{"formula": "Bi₃O₂S₃", "sg": "I4/mmm", "xc": "MACE-MPA-0+D3(BJ) (machine-learned potential)", "unit cell volume [Å³]": 649.1, "number of formula units Z": 4}
{"formula": "beta-platinic oxide", "xc": "DFT-PBEsol", "unit cell volume [Å³]": 63.65, "number of atoms in the cell": 6}
{"formula": "MgCd3Zn2O6", "sg": "P3m1", "xc": "WC", "unit cell volume (Z = 1) [Å³]": 166.1, "volume per atom [Å³]": 13.84}
{"formula": "CdPdY", "sg": "P6̄2m", "xc": "PET-MAD-S 1.6 (machine-learned potential)", "unit cell volume (9 atoms) [Å³]": 194.6}
{"formula": "Ag₃AlB₈", "sg": "P6/mmm", "xc": "DFT-PBEsol", "unit cell volume [Å³]": 117.3, "number of atoms in the cell": 12}
{"formula": "Ge₂Nb₂Sc", "sg": "P4/mbm", "xc": "DFT-r2SCAN", "conventional cell volume (Z = 2) [Å³]": 173.4}
{"formula": "Au", "sg": "Fm-3m", "xc": "PET-OMat-S (machine-learned potential)", "volume of the unit cell [Å³]": 71.76, "number of atoms in the cell": 4}
{"formula": "TiWMoC2", "sg": "R3m", "xc": "DFT-r2SCAN", "cell volume V (hexagonal axes) [Å³]": 174.6, "number of atoms in the cell": 15}
{"formula": "Ga₂Ge₄Sr₃", "sg": "C2/m", "xc": "DFT-r2SCAN", "unit cell volume (18 atoms) [Å³]": 442.4, "volume per atom [Å³]": 24.58}
{"formula": "Cs3SbS3", "sg": "P213", "xc": "HSEsol", "unit cell volume [Å³]": 1065, "number of formula units Z": 4, "volume per atom [Å³]": 38.02}
{"formula": "Se₁₀Ti₄Zr", "sg": "P3̄m1", "xc": "rev-vdW-DF2", "unit cell volume (15 atoms) [Å³]": 331.4}
{"formula": "H₂NaS₃", "sg": "P1", "xc": "r²SCAN+rVV10", "unit cell volume [Å³]": 218.6, "number of formula units Z": 2}